Computed values

Task: estimate the r²SCAN with spin-orbit coupling result for LiHgAs (space group Pnma).
Answer: E_inv (r2SCAN, negative for inverted bands) -0.59 eV

Task: estimate the r²SCAN with spin-orbit coupling result for Cd5Bi2O8 (space group I4/mmm).
Answer: E_inv (r2SCAN, negative for inverted bands) -0.97 eV

Q: What does r²SCAN with spin-orbit coupling give for GaGeSe (space group P-3m1)?
A: The E_inv (r2SCAN, negative for inverted bands) is 0.36 eV.